Simulation summary

## tetragonal CdCa2N2 [No. 139]
r2SCAN results
field gradient Vzz (N): 5.65 ×10²¹ V/m²
field gradient's asymmetry (N): 0.00
quadrupole coupling size (N): 2.79 MHz
highest NQR line (N): 2.09 MHz

## hexagonal Pd3La7 [No. 186]
r2SCAN results
field gradient Vzz (Pd): 11.1 ×10²¹ V/m²
field gradient's asymmetry (Pd): 0.78
quadrupole coupling size (Pd): 177 MHz
highest NQR line (Pd): 48.6 MHz

## trigonal Y2Tl2Te3Se [No. 156]
r²SCAN+rVV10 results
field gradient Vzz (Se): -0.112 ×10²¹ V/m²
field gradient's asymmetry (Se): 0.00

## trigonal PtCo2La6 [No. 162]
r²SCAN+rVV10 results
field gradient Vzz (La): -4.01 ×10²¹ V/m²
quadrupole coupling size (La): 20.0 MHz
highest NQR line (La): 4.24 MHz
field gradient Vzz (Co): 0.08 ×10²¹ V/m²
field gradient's asymmetry (Co): 0.00

## Ce2O(AsO4)2 [Cmce]
r2SCAN results
field gradient Vzz (Ce): -10.7 ×10²¹ V/m²
field gradient's asymmetry (Ce): 0.25
field gradient Vzz (As): 4.50 ×10²¹ V/m²
field gradient's asymmetry (As): 0.42
quadrupole coupling size (As): 33.9 MHz
highest NQR line (As): 17.4 MHz

## monoclinic IrLiFr3O4 [No. 15]
r2SCAN results
field gradient Vzz (Li): -0.179 ×10²¹ V/m²
field gradient's asymmetry (Li): 0.05
quadrupole coupling size (Li): 0.173 MHz
highest NQR line (Li): 0.087 MHz

## rhombohedral InRuNi2Sc4 [No. 166]
r2SCAN results
field gradient Vzz (Ni): -0.63 ×10²¹ V/m²
field gradient's asymmetry (Ni): 0.00
quadrupole coupling size (Ni): 2.47 MHz
highest NQR line (Ni): 1.23 MHz
field gradient Vzz (Ru): 4.40 ×10²¹ V/m²
field gradient's asymmetry (Ru): 0.00

## hexagonal Al2Ir3La [No. 191]
r2SCAN results
field gradient Vzz (La): 8.19 ×10²¹ V/m²
field gradient's asymmetry (La): 0.00
quadrupole coupling size (La): 40.8 MHz
highest NQR line (La): 8.74 MHz
field gradient Vzz (Al): -2.84 ×10²¹ V/m²
field gradient's asymmetry (Al): 0.00

## triclinic IrNi2CuO6 [No. 1]
r²SCAN+U results
field gradient Vzz (Cu): -20.8 ×10²¹ V/m²
field gradient's asymmetry (Cu): 0.24
quadrupole coupling size (Cu): 111 MHz
highest NQR line (Cu): 55.9 MHz

## beta-Cu2BaS2
r2SCAN results
field gradient Vzz (Ba): -3.64 ×10²¹ V/m²
field gradient's asymmetry (Ba): 0.00
quadrupole coupling size (Ba): 20.8 MHz
highest NQR line (Ba): 10.4 MHz
field gradient Vzz (Cu): 0.48 ×10²¹ V/m²
field gradient's asymmetry (Cu): 0.00

## cubic Ga6Pd7Hf4 [No. 229]
r2SCAN results
field gradient Vzz (Hf): 35.5 ×10²¹ V/m²
field gradient's asymmetry (Hf): 0.00
quadrupole coupling size (Hf): 2896 MHz
highest NQR line (Hf): 621 MHz
field gradient Vzz (Ga): 1.96 ×10²¹ V/m²
field gradient's asymmetry (Ga): 0.00

## Nb5Sb4 [I4/m]
r2SCAN results
field gradient Vzz (Sb): -15.1 ×10²¹ V/m²
field gradient's asymmetry (Sb): 0.15
quadrupole coupling size (Sb): 198 MHz
highest NQR line (Sb): 59.1 MHz

## MgZr2 [R-3m]
r2SCAN results
field gradient Vzz (Mg): -1.81 ×10²¹ V/m²
field gradient's asymmetry (Mg): 0.00
quadrupole coupling size (Mg): 8.73 MHz
highest NQR line (Mg): 2.62 MHz
field gradient Vzz (Zr): 6.36 ×10²¹ V/m²
field gradient's asymmetry (Zr): 0.00

## rhombohedral Sn2Ag2LaCa2 [No. 166]
r2SCAN results
field gradient Vzz (Ca): 1.11 ×10²¹ V/m²
field gradient's asymmetry (Ca): 0.00
quadrupole coupling size (Ca): 1.09 MHz
highest NQR line (Ca): 0.234 MHz
field gradient Vzz (La): 1.38 ×10²¹ V/m²
field gradient's asymmetry (La): 0.00

## rhombohedral AlWZr [No. 166]
r2SCAN results
field gradient Vzz (Al): -2.54 ×10²¹ V/m²
field gradient's asymmetry (Al): 0.52
quadrupole coupling size (Al): 9.00 MHz
highest NQR line (Al): 2.58 MHz

## BaCuAl [P4/nmm]
r²SCAN+rVV10 results
field gradient Vzz (Ba): -2.37 ×10²¹ V/m²
field gradient's asymmetry (Ba): 0.00
quadrupole coupling size (Ba): 13.5 MHz
highest NQR line (Ba): 6.75 MHz
field gradient Vzz (Cu): 1.79 ×10²¹ V/m²
field gradient's asymmetry (Cu): 0.00

## monoclinic FrInS2O8 [No. 12]
r2SCAN results
field gradient Vzz (S): -2.74 ×10²¹ V/m²
field gradient's asymmetry (S): 0.17
quadrupole coupling size (S): 4.59 MHz
highest NQR line (S): 2.31 MHz

## triclinic Ra3Si2B6O16 [No. 2]
r2SCAN results
field gradient Vzz (Si): -1.31 ×10²¹ V/m²
field gradient's asymmetry (Si): 0.79

## hexagonal AgMgLa [No. 187]
r2SCAN results
field gradient Vzz (La): 13.1 ×10²¹ V/m²
field gradient's asymmetry (La): 0.00
quadrupole coupling size (La): 65.1 MHz
highest NQR line (La): 13.9 MHz
field gradient Vzz (Mg): 1.57 ×10²¹ V/m²
field gradient's asymmetry (Mg): 0.00

## orthorhombic CoCu3O6 [No. 65]
r²SCAN+U results
field gradient Vzz (Co): 7.70 ×10²¹ V/m²
field gradient's asymmetry (Co): 0.56
quadrupole coupling size (Co): 78.2 MHz
highest NQR line (Co): 16.2 MHz

## triclinic NaIBr3 [No. 2]
r²SCAN+rVV10 results
field gradient Vzz (Na): -0.65 ×10²¹ V/m²
field gradient's asymmetry (Na): 0.44
quadrupole coupling size (Na): 1.63 MHz
highest NQR line (Na): 0.842 MHz
field gradient Vzz (I): 152 ×10²¹ V/m²
field gradient's asymmetry (I): 0.30

## rhombohedral Hg2LiRbCl6 [No. 148]
r²SCAN+rVV10 results
field gradient Vzz (Rb): -3.53 ×10²¹ V/m²
field gradient's asymmetry (Rb): 0.00
quadrupole coupling size (Rb): 11.4 MHz
highest NQR line (Rb): 5.71 MHz
field gradient Vzz (Li): -0.01 ×10²¹ V/m²

## hexagonal Nb4GeC2N [No. 187]
r2SCAN results
field gradient Vzz (Ge): -16.7 ×10²¹ V/m²
field gradient's asymmetry (Ge): 0.00
quadrupole coupling size (Ge): 78.9 MHz
highest NQR line (Ge): 13.2 MHz
field gradient Vzz (C): 0.33 ×10²¹ V/m²
field gradient's asymmetry (C): 0.00

## tetragonal ZrMgLa2O [No. 123]
r2SCAN results
field gradient Vzz (O): -2.79 ×10²¹ V/m²
field gradient's asymmetry (O): 0.00
quadrupole coupling size (O): 1.73 MHz
highest NQR line (O): 0.518 MHz